{"formula": "FeRu3Ir4", "sg": "C2/m", "case": "99Ru Mössbauer spectrum", "xc": "r2SCAN meta-GGA", "mean isomer shift against Ru metal [mm/s]": -0.11}